HSE06 + SOC predicts that n-type carriers in WCu$_2$O$_4$ [P-1] (remark: The electrons are so heavy that they may hop rather than move in bands, which the calculation assumes) has a Seebeck coefficient at 900 K and a carrier concentration of 1e+18 cm⁻³ of -793 uV/K, a Seebeck coefficient at 900 K and a carrier concentration of 1e+19 cm⁻³ of -594 uV/K, a Seebeck coefficient at 900 K and a carrier concentration of 1e+20 cm⁻³ of -396 uV/K and a Seebeck coefficient at 900 K and a carrier concentration of 1e+21 cm⁻³ of -197 uV/K.
r2SCAN+rVV10 predicts that CdTe(110) [F-43m] on Ca$_3$SiO(001) [Pnma] has an interface separation energy of 1.28 J/m², a shortest interatomic distance across the interface of 2.77 angstrom and an interface dipole potential step ΔV of 2.49 eV.
DFT (r2SCAN) gives AlIrFeZr [F-43m] a rate of change of the top mode's frequency with pressure of 2.6 cm-1/GPa, a mode Grüneisen parameter γ of the highest optical phonon of 1.84, a minimum of −∂ln ω$_i$/∂ln V over modes with ω$_i$ ≥ 50 cm-1 of 1.68 and a B$_0$ of 206 GPa.
r2SCAN+U+rVV10 gives IrNiRbCl$_6$ [P312] a shortest Ir–Cl bond length of 2.35 angstrom, a shortest Ni–Cl bond length of 2.41 angstrom and a shortest Rb–Cl bond length of 3.23 angstrom.